Simulation summary

isotropic Eliashberg theory in PBEsol run on ZrCu4Ag [F-43m] finished: T_c (isotropic Migdal–Eliashberg) = 1.0 K